Computed values

formula & space group & case & theory & remark & result \\
\hline
AgNi$_2$Cl$_6$ & P$\bar{3}$1m & - & r2SCAN+U & - & calculated band gap of the insulating spin channel 2.88 eV \\
Ni10Ir5OsTe32 & C2/m & (001) surface & the study of adsorption in HSE06 (starting from r2SCAN's structures) & - & H adsorption energy (HSE06) -0.02 eV; S adsorption energy (HSE06) 0.71 eV; ΔΔE_ads(H − S) from HSE06 hybrid DFT -0.73 eV \\
Sn$_8$Ge$_{15}$RuO$_{48}$ & P1 & - & DFT (r2SCAN) & - & bulk modulus 78 GPa \\
hafnon (hafnium silicate) & - & N$_\text{O}$-Y$_\text{Hf}$ complex & DFT (r2SCAN) & - & E(d = 4.04 Å) − E(nearest pair) for q = -2 (lowest found) -0.45 eV; E(d = 4.24 Å) − E(nearest pair) for q = -2 (lowest found) -0.39 eV; E(d = 4.35 Å) − E(nearest pair) for q = -2 (lowest found) -0.45 eV; E(d = 4.53 Å) − E(nearest pair) for q = -2 (lowest found) -0.31 eV; E(d = 4.89 Å) − E(nearest pair) for q = -2 (lowest found) -0.40 eV \\
Ba2Ir4GaGe4 & Cmcm & - & DFT (r2SCAN) & - & intraband plasma frequency 2.36 eV; root mean square (RMS) electron velocity on the Fermi surface 3.73 ×10⁵ m/s; interconnect figure of merit ρλ 34.7 ×10⁻¹⁶ Ω m²; plasma frequency along the direction where it is lowest 1.57 eV; Drude plasma energy (maximum over directions) 2.67 eV; ρλ product along the best axis 27.6 ×10⁻¹⁶ Ω m² \\
Y$_2$TaPt$_9$ & P4/mmm & - & DFT (r2SCAN) & - & Fermi-level density of states 0.30 per eV per atom \\
Al$_2$AsSe$_4$ & P4/nnc & - & r2SCAN+rVV10 shifted to the HSE06 gap & - & real part of the refractive index at 589 nm with the electric field perpendicular to c 3.58; refractive index n in the crystallographic c direction at λ = 589 nm 2.77 \\
MnCo3Si4 & R3 & - & DFT (r2SCAN) & - & Fermi-level density of states 0.068 per eV per atom \\
Ba$_3$La$_2$Ge$_4$ & P2$_1$/c & - & DFT (r2SCAN) & - & calculated electronic band gap 0.17 eV \\
Sc4Ir7Si6 & Im-3m & - & DFT (r2SCAN) & - & bulk modulus 204 GPa \\
Cu$_5$MgO$_8$ & I$\bar{4}$m2 & - & PBEsol+DMFT at 600 K & - & magnetic-ion character at the poorer band edge in DMFT, set to 0 if gapless or if a wide band determines the gap 26 % \\
Li$_2$RaGeSe$_4$ & I$\bar{4}$2m & -1.6% uniaxial strain along [100] & SOGGA & - & electron band mass 0.38 m_e \\
rhombohedral Pt$_2$Te$_3$(0001) deposited on trigonal La$_2$O$_2$S(0001) & - & - & r2SCAN+rVV10 & this method failed a lab check: work of separation & work of separation per unit area 0.51 J m⁻² \\
Cs6HBr5 & C2/m & - & r2SCAN+rVV10 & - & V$_{zz}$(H) 0.00 ×10²¹ V/m² \\
wurtz-stannite Cu$_2$HgSiS$_4$ & - & - & DFT (r2SCAN) & - & ΔH$_f$ -0.50 eV per atom \\
ordered ScPt$_2$Ga$_{0.5}$Al$_{0.5}$ & Amm2 & - & DFT (r2SCAN) & - & ΔH$_f$ -1.16 eV per atom \\
trigonal PtSe$_2$(0001) deposited on cubic PbSe(100) & - & - & r2SCAN+rVV10 & - & shortest interfacial contact distance 3.50 Å; interface dipole potential step ΔV 0.42 eV \\
CuScW$_2$O$_8$ & C2/c & - & DFT (r2SCAN) & - & electron band mass 2.10 m_e \\
SrAu$_2$GeS$_2$Se$_2$ & P2$_1$2$_1$2 & P21212 order with 46% unlike pairs & DFT (PBEsol) & doubtful: it relaxed to a cell whose proportions differ from the given one's by over 8% & ΔE relative to the C2 configuration -10.26 meV atom⁻¹ \\
chalcopyrite copper indium telluride & - & In$_\text{Te}$ center, in the growth that favours it most & r2SCAN+rVV10 with HSE06 band edges & further charges may be stable & formation energy at the VBM for charge state -1 2.68 eV; formation energy at the VBM for charge state -2 4.24 eV \\
TaNb6W & Amm2 & - & DFT (r2SCAN) & - & spectral reflectance R(λ) at 450 nm 55 %; spectral reflectance R(λ) at 550 nm 54 %; spectral reflectance R(λ) at 633 nm 55 %; spectral reflectance R(λ) at 650 nm 55 % \\
MgMn$_6$P$_4$ & P$\bar{6}$m2 & - & DFT (r2SCAN) & - & V$_{zz}$(Mg) 0.17 ×10²¹ V/m²; electric field gradient asymmetry η at the magnesium nucleus 0.64; size of the Mg NMR quadrupolar coupling C$_Q$ 0.806 MHz; highest NQR transition frequency for Mg 0.226 MHz \\
tetragonal Bi$_2$O$_2$Te(112) on a hexagonal InGaO$_3$(0001) substrate & - & - & r2SCAN+rVV10 with HSE06 band edges & - & valence band step from InGaO$_3$ to Bi$_2$O$_2$Te 3.61 eV \\
Ta$_2$MoPd & P4/mmm & - & DFT (r2SCAN) & - & unscreened Drude plasma energy 5.37 eV; minimum unscreened plasma energy over polarizations 5.08 eV; first (lowest) plasmon energy 15.68 eV; total solar absorptance of an opaque surface 41 %; daylight transmission at 10 nm thickness 16 %; spectral width of the indefinite-permittivity range 0.00 eV \\
lautite (CuAsS) & - & mobile holes (h⁺) & HSE06 + SOC & - & absolute Seebeck coefficient S(T = 600 K) at doping level N = 1e+18 cm⁻³ 482 uV/K; absolute Seebeck coefficient S(T = 600 K) at doping level N = 1e+19 cm⁻³ 341 uV/K; absolute Seebeck coefficient S(T = 600 K) at doping level N = 1e+20 cm⁻³ 180 uV/K; absolute Seebeck coefficient S(T = 600 K) at doping level N = 1e+21 cm⁻³ 80 uV/K \\
Zr$_2$CuAl & Amm2 & - & DFT (r2SCAN) & - & nearest-neighbour bond length d(Cu–Al) 2.52 Å; nearest-neighbour bond length d(Zr–Cu) 2.84 Å; nearest-neighbour bond length d(Zr–Al) 2.86 Å \\
K$_3$Co$_2$Cl$_2$F$_5$ & Imm2 & - & r2SCAN+U & - & density of states effective mass for electrons 43 m_e; N$_c$ at 300 K 7.2e+21 cm⁻³; ΔE to next CB (same spin) 0.00 eV; m$_h$* 22 m_e; hole DOS mass m$_{dh}$ 18 m_e; effective density of states in the valence band at 300 K 1.9e+21 cm⁻³ \\
Li$_5$NBr$_2$ & Immm & - & DFT (r2SCAN) & - & rms atomic displacement of lithium per Cartesian direction at 298 K 0.158 Å; rms atomic displacement of nitrogen per Cartesian direction at 298 K 0.109 Å; rms atomic displacement of bromine per Cartesian direction at 298 K 0.131 Å \\
LiBaLuO$_3$ & Cmcm & - & DFT (r2SCAN) & - & non-SOC r2SCAN band gap 3.28 eV \\
LaCo$_2$SiP & I4mm & - & DFT (r2SCAN) & - & 400–700 nm absorption cross section per volume of a sphere in water in the small-particle limit 16 μm²/μm³; 700–1350 nm absorption cross section per volume of a sphere in water in the small-particle limit 8.2 μm²/μm³ \\
Ba$_3$As$_4$P & Pnma & - & hybrid DFT (HSE06) & - & calculated electronic band gap 0.00 eV \\
A-type lanthanum oxide & - & Mo$_\text{La}$ center & DD-RSH-CAM & - & transition level (4+/3+) above E$_v$ 1.59 eV; transition level (4+/3+) below E$_c$ 4.70 eV; triple donor level (3+/2+) above E$_v$ 2.78 eV; triple donor level (3+/2+) below E$_c$ 3.52 eV; double donor level (2+/+) above E$_v$ 3.73 eV; double donor level (2+/+) below E$_c$ 2.56 eV \\